Simulation summary

## AgBO2 [I-42d]
r2SCAN+SOC results
intrinsic a-axis thermopower at 900 K: -782 μV K⁻¹
intrinsic S_cc(900 K): -751 μV K⁻¹

## AgScSnS4 [Imma]
r2SCAN+SOC results
remark: The undoped crystal's own electrons and holes change the coefficient by 10 μV/K or more up to 10¹⁹ per cm³ at 600 K and up to 10²⁰ at 900 K, and the second set's often at heavier doping and lower temperature too. Those values, of which some even have their sign reversed, hang on the gap, and on giving electrons and holes the same relaxation time. r2SCAN usually makes a gap too narrow. HSE06 gives these bands a gap of 0.92 eV
intrinsic a-axis thermopower at 300 K: -577 μV K⁻¹
intrinsic a-axis thermopower at 600 K: -256 μV K⁻¹
intrinsic a-axis thermopower at 900 K: -158 μV K⁻¹
b-axis Seebeck coefficient α_b (undoped, T = 600 K): -32 μV K⁻¹
b-axis Seebeck coefficient α_b (undoped, T = 900 K): -45 μV K⁻¹

## Bi4GeSe7 [P-3m1]
HSE06+SOC results
intrinsic Seebeck coefficient at 300 K: -119 μV K⁻¹

## CaWON2 [P1]
r2SCAN+SOC results
remark: The undoped crystal's own electrons and holes change the coefficient by 10 μV/K or more up to 10¹⁸ per cm³ at 900 K, and the second set's often at heavier doping and lower temperature too. Those values hang on the gap, and on giving electrons and holes the same relaxation time. r2SCAN usually makes a gap too narrow. HSE06 gives these bands a gap of 1.62 eV
intrinsic Seebeck coefficient at 600 K: -120 μV K⁻¹
intrinsic Seebeck coefficient at 900 K: -84 μV K⁻¹

## Ag2S [Cmcm]
r2SCAN+SOC results
intrinsic a-axis thermopower at 900 K: -590 μV K⁻¹
b-axis Seebeck coefficient α_b (undoped, T = 900 K): 195 μV K⁻¹
intrinsic S_cc(900 K): -645 μV K⁻¹

## Ba4Sn2O [P21/m]
HSE06+SOC results
intrinsic Seebeck coefficient at 300 K: -16 μV K⁻¹
intrinsic Seebeck coefficient at 600 K: -24 μV K⁻¹
intrinsic Seebeck coefficient at 900 K: -23 μV K⁻¹

## Al2AsP [P-4m2]
r2SCAN+SOC results
intrinsic a-axis thermopower at 900 K: -166 μV K⁻¹
intrinsic S_cc(900 K): -390 μV K⁻¹

## Al2SbP [I-42d]
HSE06+SOC results
intrinsic Seebeck coefficient at 900 K: -339 μV K⁻¹

## YInS2 [R3m]
r2SCAN+SOC results
intrinsic a-axis thermopower at 900 K: 18 μV K⁻¹
intrinsic S_cc(600 K): 704 μV K⁻¹
intrinsic S_cc(900 K): 544 μV K⁻¹

## β-K2Te2 [P63/mmc]
r2SCAN+SOC results
remark: The undoped crystal's own electrons and holes change the coefficient by 10 μV/K or more up to 10¹⁹ per cm³ at 900 K, and the second set's often at heavier doping and lower temperature too. Those values hang on the gap, and on giving electrons and holes the same relaxation time. r2SCAN usually makes a gap too narrow. HSE06 gives these bands a gap of 1.19 eV
intrinsic a-axis thermopower at 600 K: -119 μV K⁻¹
intrinsic a-axis thermopower at 900 K: -126 μV K⁻¹

## BaAg2SiTe3Se [P1]
r2SCAN+SOC results
remark: The undoped crystal's own electrons and holes change the coefficient by 10 μV/K or more up to 10¹⁹ per cm³ at 600 K and up to 10¹⁹ at 900 K, and the second set's often at heavier doping and lower temperature too. Those values hang on the gap, and on giving electrons and holes the same relaxation time. r2SCAN usually makes a gap too narrow. HSE06 gives these bands a gap of 0.55 eV
Seebeck coefficient S of the undoped material in its most conductive direction at 300 K: 98 μV K⁻¹
Seebeck coefficient S of the undoped material in its most conductive direction at 600 K: 67 μV K⁻¹
Seebeck coefficient S of the undoped material in its most conductive direction at 900 K: 55 μV K⁻¹
thermoelectric power of the undoped crystal along its second-best conducting axis at 300 K: 55 μV K⁻¹
thermoelectric power of the undoped crystal along its second-best conducting axis at 600 K: 33 μV K⁻¹
thermoelectric power of the undoped crystal along its second-best conducting axis at 900 K: 24 μV K⁻¹

## DyAsS [Pnma]
HSE06 results
intrinsic S_cc(300 K): 65 μV K⁻¹
intrinsic S_cc(600 K): 23 μV K⁻¹
intrinsic S_cc(900 K): -8 μV K⁻¹

## BaZnSi [P63/mmc]
r2SCAN+SOC results
remark: The undoped crystal's own electrons and holes change the coefficient by 10 μV/K or more up to 10²¹ per cm³ at 300 K, up to 10²¹ at 600 K and up to 10²¹ at 900 K, and the second set's often at heavier doping and lower temperature too. Those values, of which some even have their sign reversed, hang on the overlap, and on giving electrons and holes the same relaxation time. r2SCAN can close a real gap. HSE06 gives these bands no gap
intrinsic a-axis thermopower at 300 K: 2 μV K⁻¹
intrinsic a-axis thermopower at 600 K: 6 μV K⁻¹
intrinsic a-axis thermopower at 900 K: 12 μV K⁻¹
intrinsic S_cc(300 K): -31 μV K⁻¹
intrinsic S_cc(600 K): -57 μV K⁻¹
intrinsic S_cc(900 K): -74 μV K⁻¹

## Ba2SrBN3 [P4/mmm]
r2SCAN+SOC results
remark: The undoped crystal's own electrons and holes change the coefficient by 10 μV/K or more up to 10¹⁸ per cm³ at 900 K, and the second set's often at heavier doping and lower temperature too. Those values hang on the gap, and on giving electrons and holes the same relaxation time. r2SCAN usually makes a gap too narrow
intrinsic a-axis thermopower at 600 K: -898 μV K⁻¹
intrinsic a-axis thermopower at 900 K: -610 μV K⁻¹
intrinsic S_cc(600 K): 786 μV K⁻¹
intrinsic S_cc(900 K): 547 μV K⁻¹

## Ag3PSe4 [Pmn21]
r2SCAN+SOC results
remark: The undoped crystal's own electrons and holes change the coefficient by 10 μV/K or more up to 10¹⁹ per cm³ at 900 K, and the second set's often at heavier doping and lower temperature too. Those values hang on the gap, and on giving electrons and holes the same relaxation time. r2SCAN usually makes a gap too narrow. HSE06 gives these bands a gap of 1.40 eV
intrinsic a-axis thermopower at 600 K: -367 μV K⁻¹
intrinsic a-axis thermopower at 900 K: -265 μV K⁻¹
b-axis Seebeck coefficient α_b (undoped, T = 600 K): -673 μV K⁻¹
b-axis Seebeck coefficient α_b (undoped, T = 900 K): -462 μV K⁻¹
intrinsic S_cc(600 K): -495 μV K⁻¹
intrinsic S_cc(900 K): -328 μV K⁻¹

## LaMgGa [P-62m]
r2SCAN+SOC results
remark: The undoped crystal's own electrons and holes change the coefficient by 10 μV/K or more up to 10²⁰ per cm³ at 300 K, up to 10²¹ at 600 K and up to 10²¹ at 900 K, and the second set's often at heavier doping and lower temperature too. Those values, of which some even have their sign reversed, hang on the overlap, and on giving electrons and holes the same relaxation time. r2SCAN can close a real gap. HSE06 gives these bands no gap
intrinsic a-axis thermopower at 300 K: 0 μV K⁻¹
intrinsic a-axis thermopower at 600 K: -5 μV K⁻¹
intrinsic a-axis thermopower at 900 K: -13 μV K⁻¹
intrinsic S_cc(300 K): -48 μV K⁻¹
intrinsic S_cc(600 K): -32 μV K⁻¹
intrinsic S_cc(900 K): -5 μV K⁻¹